DFT results

r2SCAN predicts that Bi2PdZrO6 (space group C2) has a minimum palladium–oxygen bond distance d_min of 2.01 Å, a minimum zirconium–oxygen bond distance d_min of 2.07 Å and a minimum bismuth–oxygen bond distance d_min of 2.21 Å. r2SCAN predicts that Zr₂Ni₂Sn (space group P4/mbm, tetragonal) has a bulk modulus B0 of 146 GPa. r2SCAN predicts that Sc₃P₂S (space group Immm, orthorhombic) has a C44 of 61.3 GPa, a C55 of 97.9 GPa and a C66 of 61.6 GPa. r²SCAN+rVV10 gives Zr₅Te₈ (space group C2/m, monoclinic) an average Bader volume per Zr atom of 15.6 Å³ and an average Bader volume per Te atom of 37.5 Å³. r2SCAN gives Ag₃InF₇ (space group Cm, monoclinic) a shear modulus G of 14.1 GPa, a modulus of elasticity in tension of 39.4 GPa, a Poisson's ratio σ of 0.40, a mass density of 6.02 g/cc, a bulk modulus (K) of 58.7 GPa and a universal anisotropy factor AU of 2.1. HSE06 predicts that In incorporated on the Al sublattice in MnAlSi (space group Pnma, orthorhombic) (site fraction 1/8) has a unit-cell parameter a of 6.032 Å, a b-axis length of 3.028 Å, a c lattice constant of 7.918 Å, an avg. dopant–NN distance (14 neighbors) of 2.734 Å and a change in cell volume per atom of 2.860 %. r²SCAN+rVV10 gives Na2PaSnSe4 (space group P2/m) a cohesive energy Ec of 4.19 eV atom⁻¹, a mass density of 5.60 g/cc and a spin-orbit-corrected formation energy per atom of -1.260 eV atom⁻¹. r2SCAN gives Mo2Cr4Ge3C3 (space group C2/c) a Mo 4d PDOS at EF (states/eV/Mo atom) of 0.87, a Cr 3d PDOS at EF (states/eV/Cr atom) of 0.91, a Ge 4s PDOS at EF (states/eV/Ge atom) of 0.031, a Ge 4p PDOS at EF (states/eV/Ge atom) of 0.24 and a C 2p PDOS at EF (states/eV/C atom) of 0.12. r²SCAN+rVV10 predicts that WMo₃Te₂Se₂S₄ (space group P3m1, trigonal) (T = 600 K) has a median group speed of heat-carrying modes in the direction of poorest heat conduction of 1.4 km/s and a median lifetime of heat-carrying phonons along the direction of lowest thermal conductivity of 54 ps. r²SCAN+rVV10 gives CsGd2AgS4 (space group Cmcm) a bulk modulus B0 of 55 GPa. r2SCAN gives Y₄MgPdZn₂ (space group R-3m, rhombohedral) an abs. cross section per particle volume (small sphere in water, 400–700 nm) of 20 μm²/μm³ and an abs. cross section per particle volume (small sphere in water, 700–1350 nm) of 8.0 μm²/μm³. r2SCAN gives Hf₂ZrIr₂In₃ (space group Amm2, orthorhombic) a lightness in the CIE L*a*b* color space of 80, a redness (a*) of -3, a colour coordinate b* of 4 and a CIELAB chroma C* of 5. r2SCAN predicts that Ni₃Sb₂Se₂ (space group C2/m, monoclinic) has an unscreened intraband plasma energy of 4.07 eV, an unscreened plasma energy (minimum over polarisation directions) of 3.25 eV, a lowest bulk plasmon energy of 18.80 eV, a −Re(ε)/Im(ε) at a wavelength of 633 nm of 0.29, a solar absorptance αs (opaque) of 38 % and a visible light transmittance of a 10 nm film of 25 %. a dielectric-dependent hybrid with spin–orbit coupling predicts that the β-AlGaO₃/β-Al₁.₂₅In₀.₅Ga₀.₂₅O₃ heterojunction, (001) orientation, at the in-plane lattice constant of β-Ga₂O₃ (remark: this method failed a lab check: barrier for holes) has a valence band discontinuity ΔEv (positive if higher in β-AlGaO₃) of -0.003 eV. r2SCAN predicts that the neutral Pt vacancy in Hf₂VPtN (space group P4/mmm, tetragonal) (supercell size: 30 atoms) has a mean radial displacement of the defect's first coordination shell (positive outward) of -0.001 Å and a greatest distance moved by any host atom of 0.143 Å. r2SCAN predicts that a-Mo₄₅Ni₅₅ (remark: a learned potential made the glass; this method failed its lab check) has a κ_total at 300 K of 7.08 W/m·K, a charge-carrier thermal conductivity at 300 K of 6.23 W/m·K and a lattice thermal conductivity at 300 K of 0.85 W/m·K. r²SCAN+rVV10 predicts that Fr3BeCl5 (space group I4/mcm) has an electric field gradient (EFG) Vzz at beryllium nuclei of 0.014 ×10²¹ V/m², an asymmetry parameter of the electric field gradient at Be of 0.00, an abs(CQ) for Be of 0.018 MHz and a highest zero-field quadrupole resonance frequency of the Be nuclei of 0.009 MHz. r²SCAN+rVV10 predicts that LiScP₂S₆ (space group P-31c, trigonal) has a hull distance of 0.0 meV atom⁻¹, a cohesive energy Ec of 4.16 eV atom⁻¹ and a mass density of 2.45 g/cc. r2SCAN gives Rb₂BeF₄ (space group Pnma, orthorhombic) a shear modulus G of 16.9 GPa, a modulus of elasticity in tension of 43.2 GPa, a Poisson's ratio σ of 0.28, a mass density of 3.73 g/cc, a bulk modulus (K) of 32.4 GPa and a universal anisotropy factor AU of 0.05. r²SCAN+rVV10 gives K₂Ag₂HgCl₆ (space group C2/m, monoclinic) a hull distance of 45 meV atom⁻¹, a cohesive energy Ec of 2.81 eV atom⁻¹, a mass density of 4.07 g/cc and a spin-orbit-corrected formation energy per atom of -1.276 eV atom⁻¹. r2SCAN gives Y3Ag2Au (space group P4/mmm) a wavelength of the reflectance dip of 390 nm and a dip reflectance of 25 %. r²SCAN+rVV10 gives RbKIn₂Br₄ (space group P2/m, monoclinic) a calculated band gap of 2.76 eV. HSE12s predicts that CaBeSi (space group F-43m, cubic) has a min. optical phonon freq. at Γ (imag. as negative) of 312.2 cm^-1. HSE06 predicts that C on Si's site in amorphous HfSiO4 (remark: this method missed its lab check; a learned potential made the glass) has a standard deviation over sites of the vertical charge transition level above the VBM, charge -2 to -1 of 0.61 eV.